Compound & Space group & Case & Theory & Defect's donor level, below the conduction-band bottom [eV] & Defect's acceptor level, above the valence-band top [eV] & Defect's deepest level, from the nearer band edge [eV] \\
\hline
orthorhombic calcium titanate & Pnma, orthorhombic & point defect Na$_\text{Ca}$ & r2SCAN, against HSE06's band edges & 3.16 & 0.77 & 0.77 \\
X2-yttrium orthosilicate & - & point defect P$_\text{i}$ & r2SCAN, against HSE06's band edges & 2.41 & 4.10 & 3.16 \\